zircon-type TiSiO4 was studied in HSE06, where its hole effective mass m_h* harmonically averaged over directions equals 1.741 m_e. Within DD-RSH-CAM, Ni on B's site in h-BN (P63/mmc) is found to have a zero-phonon line (ZPL) for electron capture at q = 0 of 3.99 eV, a Franck–Condon relaxation energy on electron trapping by the 0 charge state of 0.52 eV, an average phonon energy ⟨ħω⟩ for electron trapping at a defect of charge 0 of 125 meV, a classical NMP barrier (e⁻ capture, initial charge state 0) of 5.79 eV, a vertical emission energy for radiative electron capture by the 0 state of 3.47 eV and an emission FWHM at 300 K for electron capture in charge state 0 of 0.60 eV. Within r2SCAN shifted to the HSE06 gap + spin-orbit coupling, KIBr (I4/mmm) is found to have a computed absorption onset relative to the band gap of 0.38 eV, a direct absorption onset at α = 10 μm⁻¹ of 2.99 eV, a direct absorption coefficient at 589 nm of 0.00 per μm and a photovoltaic efficiency limit of a 0.5 μm film from direct optical transitions of 7.1 %. A (110) slab of Sr2CaMg3 (P4/mmm) (8.6 Å film) was studied in r²SCAN, where its avg. NN distance r_NN equals 3.457 Å, its slab thickness between the outermost nuclei equals 5.945 Å and its shortest interatomic distance equals 3.327 Å. The point defect H_i in pyrite-type SiN2 (in the growth that favours it most) was studied in r2SCAN with HSE06 band edges, where its formation energy E_f of the defect with charge +1 for a Fermi level at the top of the valence band equals 1.64 eV, its formation energy E_f of the defect with charge 0 for a Fermi level at the top of the valence band equals 4.39 eV and its formation energy E_f of the defect with charge -1 for a Fermi level at the top of the valence band equals 6.81 eV. LaAgAl (P-62m) was studied in r²SCAN, where its volume equals 23.8 Å^3/atom. Within DD-r2SCANH, NdInO3 (P63cm) (remark: 4f levels left out) is found to have a DD-r2SCANH minimum direct gap minus fundamental gap of 0.24 eV. Within r2SCAN+U, TlAcFe2O6 (Imm2) is found to have a splitting between the top valence band and the next same-spin band of 0.39 eV. Within r2SCAN+rVV10, ZrSiO4(100) [I41/amd]/BAs(111)B [F-43m] is found to have a work of separation per unit area of 0.79 J/m2, a minimum interfacial distance of 1.35 Å and an interfacial dipole shift of -1.23 eV. ZrPtNi4 (F-43m) (at 2.5 GPa) was studied in HSE06, where its lowest zone-center optical phonon frequency (negative if imaginary) equals 128.9 1/cm. Within HISS, InSiTe3 (C2/m) is found to have a computed energy gap of 1.33 eV. Within r2SCAN + spin-orbit coupling, Hf3Fe8Sn (R3m) is found to have a m_L(Sn) with spins along the c direction of 0.004 μB.